Computed values

crystal  symmetry  case  functional  average volume per atom [A^3/atom]
Ge2SnTiO6  Fm-3m  -  MACE-MPA-0 (machine-learned potential)  12.5
Cu2LaCaO4  I4/mmm  -  r2SCAN  12.7
VTlFr2F6  R-3m  -  r²SCAN+U  20.2
HgCu2SiO4  Pmn2_1  -0.75% uniaxial strain along [010]  MACE-MPA-0 (machine-learned potential)  12.6